Computed values

- Ti₅Sn₂S₁₂ in C2/m: r²SCAN cell volume (Z = 2) 876.3 Å³
- Sr₃Sc₂O₇ in I4/mmm: HSE volume of the conventional unit cell 347.8 Å³, number of atoms in the cell 24
- Mg₃CoF₈ in C2/m: MACE-MPA-0 (machine-learned potential) cell volume V 279.6 Å³, number of atoms in the cell 24
- CsCuMgSe2 in I-4m2: GGA-PBE unit-cell volume (10 atoms) 271.0 Å³